DFT results

## La-Ru-Bi compound La8Ru2Bi7 (R-3m)
r2SCAN results
cell volume (hexagonal axes, Z = 3): 1750 Å³

## LiCu3SSe (P3m1)
HSE06 results
cell volume (Z = 1): 129.6 Å³

## KGeTaO5 (Pna2_1)
r2SCAN results
cell volume (Z = 8): 990.7 Å³

## Al2W2O7 (aluminum tungsten oxide) (C2/m)
PBEsol results
cell volume: 237.1 Å³
number of atoms in the cell: 22
volume per atom: 10.78 Å³

## pyrochlore Y2Pt2O7
r²SCAN+rVV10 results
cell volume (88 atoms): 1050 Å³

## calcium magnesium oxide (P4/mmm)
PBE+D3 results
cell volume: 48.38 Å³
number of formula units Z: 1
volume per atom: 12.10 Å³

## Ag-Au-Cu compound Ag2AuCu2 (Cm)
PET-OMAD-S (machine-learned potential) results
cell volume: 146.6 Å³
number of formula units Z: 2

## HfSi3O8 (C2)
PBEsol results
remark: doubtful
cell volume (24 atoms): 430.1 Å³
volume per atom: 17.92 Å³

## Gd11Y5O24 (C2)
r2SCAN results
cell volume: 1239 Å³
number of atoms in the cell: 80

## Hf-Ni-Al compound HfNi2Al5 (I4/mmm)
r2SCAN results
cell volume (Z = 2): 228.5 Å³

## strontium selenite (P2_1/m)
MACE-MPA-0 (machine-learned potential) results
cell volume (Z = 2): 161.6 Å³

## β-K3AlF6 (I4/m)
vdW-DF3-opt2 results
cell volume: 1508 Å³
number of formula units Z: 10
volume per atom: 15.08 Å³

## Ru-Pt-Li compound RuPt2Li (P4/mmm)
PET-OMAD-S (machine-learned potential) results
cell volume (4 atoms): 56.10 Å³

## Zr2GeO6 (P42/nmc)
r2SCAN results
cell volume (18 atoms): 221.0 Å³
volume per atom: 12.28 Å³

## In4GaP3As2 (Imm2)
PBEsol results
cell volume: 505.7 Å³
number of formula units Z: 2
volume per atom: 25.29 Å³

## Hf-Ir-Pt-Au compound Hf2IrPt4Au (P-62m)
r2SCAN results
cell volume: 389.8 Å³
number of atoms in the cell: 24

## lithium cobalt arsenate (Pnma)
r²SCAN+U results
cell volume (28 atoms): 305.8 Å³
volume per atom: 10.92 Å³

## thallium hexafluoroarsenate (R-3)
PET-MAD-S 1.6 (machine-learned potential) results
cell volume (hexagonal axes, 24 atoms): 365.6 Å³

## K2Au2SnS4 (potassium gold tin sulfide) (P-1)
HSE06 results
cell volume: 522.2 Å³
number of formula units Z: 2

## CsNaZnO2 (C2/c)
MACE-MPA-0 (machine-learned potential) results
cell volume (Z = 4): 350.7 Å³
volume per atom: 17.53 Å³

## BaZn3Se4 (P3121)
r²SCAN+rVV10 results
cell volume: 611.3 Å³
number of atoms in the cell: 24

## niobium(V) oxide (Pmm2)
PBEsol results
cell volume (Z = 2): 172.6 Å³

## L21 Cu2MnAl
HSE06 results
cell volume: 217.9 Å³
number of atoms in the cell: 16
volume per atom: 13.62 Å³

## LiSrZnF6 (lithium strontium zinc fluoride) (P312)
WC results
cell volume (Z = 1): 121.0 Å³
volume per atom: 13.45 Å³

## LuFeC4 (lutetium iron carbide) (I4/mmm)
PBE results
cell volume (48 atoms): 429.6 Å³

## Cu2TiO4 (I41/a)
r²SCAN+U results
cell volume (Z = 4): 262.9 Å³
volume per atom: 9.390 Å³

## BaPd2SnSb (barium palladium tin antimonide) (P2_1/m)
PET-OMat-S (machine-learned potential) results
cell volume (Z = 2): 249.7 Å³

## Au-Ag-Sn compound Au3AgSn4 (P2/m)
PET-OMat-S (machine-learned potential) results
cell volume: 191.7 Å³
number of atoms in the cell: 8
volume per atom: 23.96 Å³

## La2RhPd4Sb3 (lanthanum rhodium palladium antimonide) (P-4m2)
r2SCAN results
cell volume: 216.9 Å³
number of formula units Z: 1

## NiMnI2 (nickel manganese iodide) (P-4m2)
r²SCAN+rVV10 results
cell volume: 102.5 Å³
number of atoms in the cell: 4
volume per atom: 25.62 Å³

## Mg2STe (I-42d)
PBEsol results
cell volume: 438.4 Å³
number of formula units Z: 4

## NiCu (Cmmm)
EAM (force field) results
cell volume (4 atoms): 46.21 Å³
volume per atom: 11.55 Å³